Simulation summary

GAM gives perovskite SrGeO3 a volume of the conventional unit cell of 58.26 Å³ and a number of formula units Z of 1.

rVV10 gives TaNbSe (tantalum niobium selenide) [I4mm, No. 107] a volume of the unit cell (24 atoms) of 473.4 Å³.

DFT-r2SCAN gives Pr2ScRhO6 (praseodymium scandium rhodium oxide) [P2_1/c, No. 14] a volume of the conventional unit cell of 253.6 Å³, a number of formula units Z of 2 and a volume per atom of 12.68 Å³.

DFT-r2SCAN gives Rb3TaO4 (rubidium tantalum oxide) [Cm, No. 8] a cell volume of 385.9 Å³ and a number of atoms in the cell of 16.

SevenNet-l3i5 (machine-learned potential) predicts that Re2LuSiC [Cmcm, No. 63] has a cell volume V of 308.8 Å³, a number of atoms in the cell of 20 and a volume per atom of 15.44 Å³.

MACE-MPA-0 (machine-learned potential) gives Bi3Te4 (bismuth telluride) [Cmmm, No. 65] a volume of the conventional unit cell (Z = 2) of 518.7 Å³.

DFT-PBE gives HfTiO4 (hafnium titanium oxide) [P2_1/m, No. 11] a cell volume of 142.4 Å³ and a number of atoms in the cell of 12.

r2SCAN+SOC predicts that intermetallic MoNi2Ga [P4/mmm, No. 123] has a volume of the conventional unit cell (4 atoms) of 49.46 Å³.

r2SCAN+U predicts that TiV(PO4)2 [C2/m] has a unit cell volume of 264.2 Å³, a number of atoms in the cell of 24 and a volume per atom of 11.01 Å³.

CHGNet 0.3.0 (machine-learned potential) predicts that BaCaFeNbO6 [F-43m] (remark: not the ground state) has a unit cell volume of 529.7 Å³ and a number of formula units Z of 4.

DFT-PBEsol gives Ti2NbHfSi4 [Pmmm] a unit cell volume (Z = 1) of 121.6 Å³.

DFT-r2SCAN gives ThPt2Zn4 [P42/mnm] a conventional cell volume (14 atoms) of 242.2 Å³ and a volume per atom of 17.30 Å³.

HSE12s gives Y2ZnSi2 [Immm] a unit-cell volume (Z = 2) of 204.3 Å³ and a volume per atom of 20.43 Å³.

r2SCAN+U predicts that Li2Mn5O11 (lithium manganese oxide) [C2/m, No. 12] has a cell volume of 372.2 Å³ and a number of atoms in the cell of 36.

DFT-r2SCAN gives Li3InCl6 [Fmmm] a cell volume V (80 atoms) of 1694 Å³.

DFT-r2SCAN predicts that W4HfSi3C8 [P3m1, No. 156] has a unit cell volume (Z = 1) of 196.2 Å³.